Computed values

Mg2CdO3 (P-3m1, #164)
functional: a photodiode's simulation (drift-diffusion, with HSE06's gap and AMSET on r2SCAN's bands)
bandwidth-efficiency product: 0.00 GHz
quantum efficiency at 470 nm: 0.00 %

K2MnCl4·2H2O (I-42m, #121)
functional: r2SCAN+U
electron density of states mass: 0.41 m_e
effective density of conduction states at 300 K: 6.7e+18 per cm³
distance to the next conduction band of its spin: 0.25 eV
hole mass: 2.7 m_e
hole density of states mass: 4.3 m_e
effective density of valence states at 300 K: 2.3e+20 per cm³

Tl3ICl2 (Immm)
functional: r2SCAN+rVV10
quadrupole coupling size (Cl): 1.13 MHz
highest NQR line (Cl): 0.613 MHz

TlCu3Se2 (C2/m), holes
functional: r2SCAN+SOC
remark: The undoped crystal's own electrons and holes change the coefficient by 10 μV/K or more up to 10¹⁹ per cm³ at 300 K, up to 10²⁰ at 600 K and up to 10²⁰ at 900 K, and the second set's often at heavier doping and lower temperature too. Those values, of which some even have their sign reversed, hang on the gap, and on giving electrons and holes the same relaxation time. r2SCAN usually makes a gap too narrow. HSE06 gives these bands a gap of 0.62 eV
highest power factor over relaxation time (300 K): 10 ×10¹⁰ W/(m K² s)
highest power factor over relaxation time (600 K): 23 ×10¹⁰ W/(m K² s)
highest power factor over relaxation time (900 K): 35 ×10¹⁰ W/(m K² s)

V3SiN (Cmcm, #63)
functional: r²SCAN
net magnetic moment: 0.00 μB per atom

Au8Zn2Sn (C2/m, #12), 119Sn nuclear gamma resonance (NGR) spectrum
functional: r²SCAN
isomer shift against CaSnO3 or SnO2 (Sn): 2.58 mm/s
quadrupole splitting (Sn): -1.43 mm/s
field gradient Vzz (Sn): 16.5 ×10²¹ V/m²
field gradient's asymmetry (Sn): 0.55

CaMgSe2 (R-3m, #166)
functional: MGGAC
hole mass (harmonic mean over directions): 0.500 m_e

AgZn2GaO4 (I-42m, #121), Mg substituting for Ga
functional: r2SCAN with HSE06 band edges
remark: further charges may be stable
transition level above valence band (0/-1): 0.92 eV
transition level below conduction band (0/-1): 0.73 eV

La2Ag5Al5 (Pmmm, #47)
functional: r²SCAN
shear modulus: 51.3 GPa
Young's modulus: 130 GPa
Poisson ratio: 0.26
density: 6.59 g/cm³
hydrostatic bulk modulus: 91.2 GPa
universal anisotropy index: 0.05

NiSc6Se5 (C2/m, #12)
functional: r²SCAN
plasma frequency: 1.28 eV
rms Fermi velocity: 2.38 ×10⁵ m/s
resistivity times mean free path: 78.6 ×10⁻¹⁶ Ω m²
lowest plasma frequency: 1.24 eV
highest plasma frequency: 1.36 eV
resistivity times mean free path along best axis: 68.2 ×10⁻¹⁶ Ω m²

Ca2Pd2Ga (C2/c, #15)
functional: r²SCAN
volume: 21.3 Å³ per atom

RuIrCuSi (F-43m, #216)
functional: r²SCAN
interband ε2 (0.5 eV): 63
interband ε2 (0.75 eV): 28
interband ε2 (1 eV): 24
interband ε2 (1.25 eV): 18
interband ε2 (1.5 eV): 18
interband ε2 (2 eV): 12